First-principles data

Within PET-OMAD-S (machine-learned potential), the mercury lead chloride HgPb₂Cl₄ (space group C2/m) is found to have a unit cell volume (Z = 2) of 490.4 Å³.

lithium metathioborate (space group I4̄2d) was studied in HSE, where its unit cell volume equals 234.0 Å³ and its number of formula units Z equals 4.

Within r²SCAN, YPt4Ge12 (space group Im-3) is found to have a unit cell volume of 642.9 Å³ and a number of formula units Z of 2.

Ta₃AlC₂ MAX phase was studied in GGA-PBEsol, where its unit cell volume equals 156.4 Å³ and its number of atoms in the cell equals 12.

intermetallic TaNb₂WRu₂ (space group P4mm) was studied in r²SCAN, where its unit cell volume (Z = 1) equals 96.94 Å³ and its volume per atom equals 16.16 Å³.

Cs2PdNiH6 (space group P-3m1) was studied in GGA-PBEsol, where its unit cell volume (10 atoms) equals 162.8 Å³ and its volume per atom equals 16.28 Å³.

Within r2SCAN+rVV10, the potassium phosphide K₂P₃ (space group Fmmm) is found to have a unit cell volume (40 atoms) of 1114 Å³.

Within GGA-PBE, Hf₃CN₂ (space group P3̄m1) is found to have a unit cell volume of 71.87 Å³, a number of formula units Z of 1 and a volume per atom of 11.98 Å³.

TaAl3 (space group Fm-3m) was studied in EAM (force field), where its unit cell volume (Z = 4) equals 291.5 Å³.

Within GGA-PBE, niobium tetratelluride (space group P4/mcc) is found to have a unit cell volume of 301.6 Å³, a number of atoms in the cell of 10 and a volume per atom of 30.16 Å³.

Cd₃Cr₉AsS₁₅ (space group Pm) was studied in r²SCAN, where its unit cell volume equals 537.9 Å³, its number of atoms in the cell equals 28 and its volume per atom equals 19.21 Å³.

Within r²SCAN, Cu2GaAlTe4 (space group I-4) is found to have a unit cell volume of 437.9 Å³, a number of atoms in the cell of 16 and a volume per atom of 27.37 Å³.

Ti₄CN₂ (space group I4̄m2) was studied in r²SCAN, where its unit cell volume equals 154.0 Å³ and its number of atoms in the cell equals 14.

Within PET-OMat-S+D3(BJ) (machine-learned potential), indium sulfide (space group R3̄m) is found to have a unit cell volume (hexagonal axes, 15 atoms) of 331.7 Å³.

Within r2SCAN+rVV10, C₃₈H₈F₂₀Mo₂N₂O₈ (space group P1̄) is found to have a unit cell volume of 883.0 Å³, a number of atoms in the cell of 78 and a volume per atom of 11.32 Å³.

Within r²SCAN, the potassium aluminum fluoride K₂AlF₆ (space group P3̄m1) is found to have a unit cell volume of 122.5 Å³, a number of formula units Z of 1 and a volume per atom of 13.61 Å³.

Within GGA-PBEsol, intermetallic TiAl₂ (space group Cmmm) is found to have a unit cell volume of 187.1 Å³ and a number of formula units Z of 4.

Within GGA-PBEsol, silicon-XII is found to have a unit cell volume (hexagonal axes) of 427.4 Å³ and a number of atoms in the cell of 24.

In3O3N (space group R3m) was studied in r²SCAN, where its unit cell volume (hexagonal axes) equals 294.6 Å³ and its number of atoms in the cell equals 21.

Y₈Sb₃PTe₄ (space group R3̄m) was studied in r2SCAN+rVV10, where its unit cell volume (hexagonal axes) equals 1366 Å³ and its number of atoms in the cell equals 48.

Within HSE06+D3, chalcopyrite cadmium germanium phosphide (space group I4̄2d) is found to have a unit cell volume (Z = 4) of 346.1 Å³.

the beryllium copper lead telluride BeCu₂PbTe₄ (space group P1) was studied in GGA-PBEsol, where its unit cell volume equals 434.3 Å³, its number of formula units Z equals 2 and its volume per atom equals 27.15 Å³.

Zr5Ge3 (space group I4/mcm) was studied in r²SCAN, where its unit cell volume (Z = 4) equals 633.0 Å³.

Mg3Co8Ni12B6 (space group Fm-3m) was studied in r²SCAN, where its unit cell volume (Z = 4) equals 1157 Å³ and its volume per atom equals 9.970 Å³.